According to DFT (r2SCAN), CaPdPtSi2 (calcium palladium platinum silicide) (space group I-4m2) has an average QTAIM charge of Ca of 1.43 e, an average QTAIM charge of Pd of -0.73 e, an average QTAIM charge of Pt of -1.42 e and an average QTAIM charge of Si of 0.36 e.
At the r²SCAN+rVV10 level, HgBiAs (space group Cmcm) shows an optical reflectivity R at 450 nm of 79 %, an optical reflectivity R at 550 nm of 81 %, an optical reflectivity R at 633 nm of 83 % and an optical reflectivity R at 650 nm of 83 %.
At the DFT (r2SCAN) level, Lu2Ru3Si5 (lutetium ruthenium silicide) (space group P4/mnc) shows an average QTAIM charge of Lu of 1.65 e, an average QTAIM charge of Ru of -1.07 e and an average QTAIM charge of Si of -0.02 e.
At the r²SCAN+D3(BJ) level, rhombohedral sulfur shows an effective mass of electrons of 0.97 m_0.
At the r²SCAN+rVV10 level, K3OCl (space group Pnma) shows a formation enthalpy of -1.62 eV per atom.
According to MACE-MPA-0 (machine-learned potential), YInGe2O7 (space group C2) has a mean atomic volume of 13.9 Å³ per atom.
According to r²SCAN+rVV10, FeZrI6 (iron zirconium iodide) (space group P-31c) has a calculated electronic band gap of 0.87 eV.
At the DFT (r2SCAN) level, Li2HgRhF8 (lithium mercury rhodium fluoride) (space group Cmmm) shows a mean atomic volume of 12.4 Å³ per atom.
According to r²SCAN+rVV10, a film of P2_1/m MoTe2(001) on P4_2/nmc ZrO2(101) (remark: this method failed a lab check: work of separation) has a separation work of 0.481 J m⁻².
At the DFT (r2SCAN) level, Nb4B3C2 (010) (space group Cmcm) shows an electron work function of 3.15 eV.
At the r²SCAN+rVV10 level, orthorhombic PdS2 (space group Pbca) shows a C11 of 195 GPa, a C12 of 29.8 GPa, a C13 of 30.4 GPa, a C22 of 238 GPa, a C23 of 23.7 GPa and a C33 of 36.5 GPa.
According to HSEsol, the (010) surface of Cs4IrO4 (space group C2/m) (13.3 Å film) has a calculated electronic band gap of 1.81 eV.
At the r²SCAN shifted to the HSE06 gap level, K2PbSnO4 (space group Pmn21) shows an absorption threshold for vertical transitions at α = 1 μm⁻¹ of 3.73 eV, a calculated absorption edge offset above E_g of 0.03 eV, an absorption threshold for vertical transitions at α = 10 μm⁻¹ of 3.92 eV, a direct absorption coefficient at 589 nm of 0.00 per μm and an ideal solar cell efficiency for a 0.5 μm thick absorber with direct absorption only of 0.4 %.
At the DFT (r2SCAN) level, Ba2Cu3O5 (barium copper oxide) (space group Cmmm) shows a net magnetization of 0.00 μ_B/atom.
According to DFT (LDA), Cd6SSe2Te3 (space group Pm) has a calculated electronic band gap of 0.26 eV.
According to r²SCAN+rVV10 with HSE06 band edges, P4_2/mnm MnF2(100) grown on C2/c Nb2O5(001) has a VBO (MnF2 − Nb2O5) of 0.894 eV and a CBO (MnF2 − Nb2O5) of 1.60 eV.
According to r²SCAN with spin–orbit coupling, intermetallic Pd14PtZn (space group P4/mmm) has an orbital moment μ_L of Pt for spins parallel to the c axis of 0.177 μB.
According to DFT (r2SCAN), Hf3V (space group Fm-3m) (remark: doubtful: the run may have ended in a false, metastable or unconverged electronic or spin state) has a mean atomic volume of 19.7 Å³ per atom.
At the DFT (r2SCAN) level, La2YGaO (lanthanum yttrium gallium oxide) (space group P4/mmm) shows a real permittivity ε′ at 633 nm of -8.7 and an imaginary part of the relative permittivity at 633 nm of 19.
According to DFT (r2SCAN), intermetallic ScCu2Ag (space group Fm-3m) has a C11 of 120 GPa, a C12 of 109 GPa and a C44 of 62.3 GPa.
According to r²SCAN with spin–orbit coupling, holes in SrSn2F6 (space group C2/c) has a thermopower at 600 K for a doping level of 1e+18 cm⁻³ of 756 uV/K, a thermopower at 600 K for a doping level of 1e+19 cm⁻³ of 558 uV/K, a thermopower at 600 K for a doping level of 1e+20 cm⁻³ of 360 uV/K and a thermopower at 600 K for a doping level of 1e+21 cm⁻³ of 159 uV/K.
According to r²SCAN+rVV10, GaInS2Se (space group Cmc2_1) (uniaxially strained by -2.25% along [010], zero transverse strain) has an E_strained − E_unstrained of 1.639 meV atom⁻¹ and a uniaxial normal stress (compression negative) of -1.070 GPa.
According to DFT (r2SCAN), the (001) surface of SmCuS2 (space group P21/c) (ending in half a plane of S over Cu) (remark: 4f levels left out) has a calculated E_g,surf of 1.41 eV.
When MgS (Fm-3m) is measured, the cohesive energy is 185 kcal/mol (six-coordinate structure). When MgS (cubic, Fm-3m) is measured, the density is 2.68 g/cm³ (298 K). At the DFT (r2SCAN) level, zincblende magnesium sulfide shows a convex hull distance ΔE_hull of 31 meV atom⁻¹, an E_coh of 3.98 eV per atom and a D_calc of 2.06 g/cm3.